tetragonal PdCrTiO$_6$ (P4$_2$nm)
functional: DFT (r2SCAN)
Weiss temperature θ$_W$: 25 K

monoclinic MnSn$_2$F$_6$ (C2/c)
functional: r2SCAN+U+rVV10
Weiss temperature θ$_W$: 0.85 K

SrTiOsO6 (C2)
functional: DFT (r2SCAN)
Weiss temperature θ$_W$: 7.7 K

trigonal BiScIrO$_6$ (P$\bar{3}$1c)
functional: DFT (r2SCAN)
Weiss temperature θ$_W$: -437 K

trigonal CsCr(SeO$_4$)$_2$ (P$\bar{3}$)
functional: DFT (r2SCAN)
Weiss temperature θ$_W$: -3.6 K

monoclinic KFe$_3$(HAsO$_4$)$_2$(AsO$_4$)$_2$ (C2/c)
functional: r2SCAN+U
Weiss temperature θ$_W$: -175 K

triclinic Mg$_2$HfVO$_6$ (P1)
functional: r2SCAN+U
Weiss temperature θ$_W$: 5.7 K

orthorhombic Fe$_2$V$_3$O$_8$ (Cmc2$_1$)
functional: DFT (r2SCAN)
Weiss temperature θ$_W$: -554 K

triclinic Rb$_2$Fe$_2$Br$_7$ (P1)
functional: r2SCAN+U+rVV10
Weiss temperature θ$_W$: -58 K

monoclinic In$_2$Cr$_2$TiS$_6$ (C2/m)
functional: DFT (r2SCAN)
Weiss temperature θ$_W$: 56 K

pyrochlore Gd$_2$Hf$_2$O$_7$
functional: DFT (r2SCAN)
Weiss temperature θ$_W$: -13 K

orthorhombic RbCrF$_5$ (Pmc2$_1$)
functional: r2SCAN+U
Weiss temperature θ$_W$: -14 K

trigonal Rb$_2$GdYS$_4$ (P$\bar{3}$m1)
functional: r2SCAN+rVV10
Weiss temperature θ$_W$: -11 K

MgCoIn2 (Imm2)
functional: DFT (r2SCAN)
Weiss temperature θ$_W$: 315 K

NiAl2S4 (Imma)
functional: DFT (r2SCAN)
Weiss temperature θ$_W$: -192 K

trigonal Ra$_3$MnTa$_2$O$_9$ (P$\bar{3}$m1)
functional: r2SCAN+U
Weiss temperature θ$_W$: -14 K

triclinic FeTiF$_6$ (P$\bar{1}$)
functional: r2SCAN+U
Weiss temperature θ$_W$: -6.6 K

monoclinic Zr$_3$Ti$_2$Al$_4$ (C2/m)
functional: DFT (r2SCAN)
Weiss temperature θ$_W$: -47 K

tetragonal V$_2$IrPd (P4/mmm)
functional: DFT (r2SCAN)
remark: The state that began with all its spins parallel has lost its moments, and lies 22 meV per spin above this order in r2SCAN, which is far less than parallel spins do in the model. So its spins don't follow the model, and none of these values can be relied on
Weiss temperature θ$_W$: -194 K

rhombohedral Ba$_3$Mn$_2$O$_8$ (R$\bar{3}$m)
functional: r2SCAN+U
Weiss temperature θ$_W$: -9.3 K

Li2Ni3F8 (C2/m)
functional: r2SCAN+U
Weiss temperature θ$_W$: 14 K

monoclinic Ag$_3$Cd$_2$RuO$_6$ (C2/m)
functional: DFT (r2SCAN)
Weiss temperature θ$_W$: -173 K

monoclinic Na$_2$Mn(AsO$_4$)(CO$_3$) (P2$_1$/m)
functional: r2SCAN+U
Weiss temperature θ$_W$: 27 K

hexagonal Mn$_5$(AsO$_4$)$_3$Cl (P6$_3$/m)
functional: r2SCAN+U
Weiss temperature θ$_W$: -74 K

rhombohedral Cs$_3$Co$_2$Br$_8$ (R$\bar{3}$m)
functional: DFT (r2SCAN)
Weiss temperature θ$_W$: -8.1 K

NbFeIrZn (F-43m)
functional: DFT (r2SCAN)
Weiss temperature θ$_W$: -877 K

orthorhombic NiSbF (Pmmn)
functional: DFT (r2SCAN)
Weiss temperature θ$_W$: 64 K

trigonal Ti$_3$PO$_2$ (P$\bar{3}$m1)
functional: DFT (r2SCAN)
Weiss temperature θ$_W$: -453 K

orthorhombic Pd$_2$O$_3$ (Cmmm)
functional: DFT (r2SCAN)
Weiss temperature θ$_W$: 31 K

tetragonal CsNa$_2$MnO$_4$ (I$\bar{4}$2m)
functional: r2SCAN+U
Weiss temperature θ$_W$: -7.3 K

Zn4MnS5 (Cm)
functional: DFT (r2SCAN)
Weiss temperature θ$_W$: -475 K

F6RuSr (P-1)
functional: DFT (r2SCAN)
remark: Some of its fitted couplings may be false, so none of these values can be relied on
Weiss temperature θ$_W$: 0.44 K